At the r2SCAN meta-GGA level, Y2ZrO5 (Pnma) shows an ω_max of 674 cm-1, a highest LO phonon frequency at Γ of 674 cm-1, an average phonon frequency of 342 cm-1, a Debye temperature θD from the average phonon frequency of 656 K, a maximum phonon gap of 0 cm-1 and an E_ZPE of 63.6 meV/atom.
At the HSE06 hybrid DFT level, holes in the valence band of half-Heusler HoPdBi shows a thermoelectric power at 600 K and a carrier density of 1e+18 cm⁻³ of 88 μV K⁻¹, a thermoelectric power at 600 K and a carrier density of 1e+19 cm⁻³ of 225 μV K⁻¹ and a thermoelectric power at 600 K and a carrier density of 1e+20 cm⁻³ of 120 μV K⁻¹.
At the DFT (PBEsol) level, Ni₆Si₂B (P6̄2m) shows a modulus of elasticity in shear of 85 GPa and a Young modulus of 228 GPa.
According to r2SCAN meta-GGA, Ba (Fm-3m) has a Ba 5p orbital occupancy per atom of 6.0 and a DOS-weighted average of E − EF over occupied Ba 5p states of -14.81 eV.